DFT results

[r2SCAN+rVV10] Ag5AuCl12 (space group P-1): unit cell volume (Z = 1) = 436.1 Å³
[r2SCAN+rVV10] NaBe6Br13 (space group R-3): unit cell volume (hexagonal axes) = 1579 Å³, number of atoms in the cell = 60
[r2SCAN+rVV10] LaPt (space group Pm-3m): unit cell volume = 47.98 Å³, number of formula units Z = 1
[DFT (PBEsol)] Ag3Ga2AlS6 (space group I-4): unit cell volume (48 atoms) = 1000 Å³
[r2SCAN meta-GGA] WSn2 (space group P6222): unit cell volume = 175.3 Å³, number of atoms in the cell = 9
[r2SCAN+U] AgNiPd2O6 (space group C2/m): unit cell volume = 263.4 Å³, number of atoms in the cell = 20, volume per atom = 13.17 Å³
[r2SCAN meta-GGA] lithium borohydride (space group I-4): unit cell volume (12 atoms) = 100.9 Å³
[r2SCAN meta-GGA] strontium hydride (space group Fm-3m): unit cell volume = 201.2 Å³, number of atoms in the cell = 12